{"formula": "rhombohedral zinc tin selenide ZnSnSe", "sg": "R3m", "xc": "SevenNet-0 (machine-learned potential)", "remark": "doubtful: it relaxed to a cell whose proportions differ from the given one's by over 8%", "volume of the unit cell (hexagonal axes) [Å³]": 266.9, "number of formula units Z": 3}
{"formula": "orthorhombic rubidium sodium hafnium sulfide Rb2Na2HfS4", "sg": "C222", "xc": "DFT-r2SCAN", "unit cell volume [Å³]": 585.9, "number of atoms in the cell": 18}